First-principles data

When CaIrAl6 (P4/mmm) is calculated with r2SCAN, the DOS at the Fermi level (SOC included) is 0.33 per eV per atom and the atomisation energy per atom including spin-orbit effects is 4.22 eV atom⁻¹. We ran r2SCAN on ScIr2Ga3 (Cmcm) and found that its DOS at the Fermi level (SOC included) is 0.37 per eV per atom. When RaZnAm2S5 (I4/mcm) is calculated with r2SCAN, the DOS at the Fermi level (SOC included) is 0.90 per eV per atom. When BaCd2SbP (P3m1) is calculated with r²SCAN+rVV10, the DOS at the Fermi level (SOC included) is 0.006 per eV per atom.